First-principles data

Sc₅Cl₈ (C2/m, monoclinic); r2SCAN+rVV10; total magnetic moment per formula unit 0.00 μB
Bi₂GdO₄I (P4/mmm, tetragonal); r2SCAN+rVV10; net magnetic moment 0.00 μB/formula unit
Ni₁₂Sc₂P₇ (P6̄, hexagonal); DFT-r2SCAN; magnetic moment per formula unit 0.00 μB
spinel V₂FeO₄; LAK (remark: in its own antiferromagnetic order); total spin moment per formula unit 0.00 μB
RhNaK₂F₆ (Fm3̄m, cubic); DFT-r2SCAN; total moment μ_tot 0.00 μB per formula unit
Cs₂Se (Fm3̄m, cubic); DFT-HSE06; net moment per formula unit 0.00 μB
RuVAs (F4̄3m, cubic); DFT-PBEsol; total magnetic moment per formula unit 0.00 μB
PbCo₄Fe₂Si (R3̄m, rhombohedral); DFT (LDA) (remark: another spin order may be lower); net magnetic moment 9.04 μB/formula unit
Sr₅Li₁₀Ge₄SiO₂₀ (I4̄, tetragonal); DFT-r2SCAN; total magnetic moment per formula unit 0.00 μB
InPd₆V (P4/mmm, tetragonal); optB88-vdW (remark: other calculations of this phase find no net moment); total magnetic moment 0.84 μB/formula unit
MgVIr4Ga2 (P4/mmm); DFT-PBEsol (remark: another spin order may be lower); net moment per formula unit 0.99 μB
Cr₂SbBr₂I (Pmm2, orthorhombic); DFT (LDA) (remark: doubtful: the k-mesh, or the interpolation on it, may be too coarse; another spin order may be lower); magnetic moment 6.60 μB/formula unit
ilmenite NiTiO3 (R-3); DSH (remark: not the ground state); total moment μ_tot 2.0 μB per formula unit
AgC₄N₃ (Cmcm, orthorhombic); DFT-r2SCAN; net magnetic moment 0.00 μB/formula unit
AlMg₃B₆O (R3m, rhombohedral); DFT-r2SCAN; magnetic moment 0.00 μB/formula unit
C₁₄H₉F₃N₃ (P1̄, triclinic); r2SCAN+rVV10; total magnetic moment 0.00 μB per formula unit
Co₃Sr₄C₅ (P1̄, triclinic); DFT-r2SCAN; total spin moment per formula unit 0.00 μB
BeZn₃S₄ (I4̄2m, tetragonal); r2SCAN+rVV10; magnetic moment per formula unit 0.00 μB
SnCo₈Fe₇ (R3̄m, rhombohedral); DFT-r2SCAN; total spin moment 35.26 μB/formula unit
Rh2PdPt (R3m); DFT-r2SCAN (remark: the magnetic order is undecided); magnetic moment per formula unit 0.86 μB
SrN₆ (Fddd, orthorhombic); r2SCAN+rVV10; magnetic moment 0.00 μB per formula unit
Ni₃Ir₃FeGe (P4mm, tetragonal); PBE+rVV10L (remark: not the ground state); net moment m per formula unit 3.42 μ_B
NiTb₂B₁₀ (Pbam, orthorhombic); DFT-r2SCAN (remark: 4f moments left out); magnetic moment 0.00 μB per formula unit
Cr₂MnZnO₆ (R3, rhombohedral); r2SCAN+U; magnetic moment 9.0 μB per formula unit